Calculated properties

Compound & Symmetry & System & experiment & Theory & Computed band gap [eV] \\
\hline
InTlCl6 & C2 & (001)-plane biaxial strain: -3.6%, cell clamped out of plane & - & M05 & 5.0 \\
HfO2 & Fm-3m & lattice fixed to that of NpO2 & unstrained HfO2 (monoclinic, P21/c): band gap = 5.7 eV & HSEsol & 4.8 \\
WSe6AtCl6 & P-1 & - & - & HSE06 & 1.2 \\
Ti2La2Na2GeO10 & I4/mmm & - & - & r²SCAN & 3.0 \\
InCo5Se8 & C2/m & - & - & HSE06 & 0.4 \\
Ca6N3HBr2 & P-3m1 & - & - & HSE06 & 3.3 \\
In2Ni12MoV & I4/mmm & - & - & GGA-PBEsol & 0.0 \\
TaPd & P4/nmm & -1.6% uniaxial strain along [100] & - & HSE06 & 0.0 \\